First-principles data

When CoPdSi (space group P4/nmm) is calculated with MACE-MPA-0 (machine-learned potential) (remark: without LO-TO splitting), the maximum zone-center phonon frequency (no LO-TO splitting) is 348 cm^-1.

When ZnSnSb2(110) (I-42d)/AgAlTe2(110) (I-42d), lattice match 3 is calculated with r2SCAN+rVV10, the interfacial separation energy per unit area is 0.58 J m⁻², the minimum atom–atom separation across the interface is 2.41 Å and the interface dipole is -0.05 eV.

When monoclinic RbAgAlF6 (space group C2) is calculated with DFT-PBEsol, the lowest zone-centre optic mode frequency (negative when imaginary) is 28.27 cm^-1.

When orthorhombic SeS (selenium monosulfide) (space group Fddd) is calculated with r2SCAN+rVV10 (remark: has imaginary modes; without LO-TO splitting), the maximum zone-center phonon frequency (no LO-TO splitting) is 395 cm^-1.

We ran DFT (r2SCAN) on CuBO2 (space group I-42d) (at 300 K) and found that its frequency below which phonons contribute 50% of κL in 100 nm grains is 258 cm^-1 and its frequency below which phonons contribute 90% of κL in 100 nm grains is 615 cm^-1.

We ran DFT (r2SCAN) on tetragonal Nb3Si2 (space group P4/mbm) and found that its nearest-neighbour Si–Si distance is 2.42 Å and its NN Nb–Si separation is 2.59 Å.

We ran DFT (r2SCAN) on KSmHP3O10 (space group P-1) and found that its effective mass of electrons is 0.55 m_0.

We ran r2SCAN+rVV10 on amorphous Zn50In31W19 oxide (remark: a learned potential made the glass) and found that its material density is 6.37 g/cc.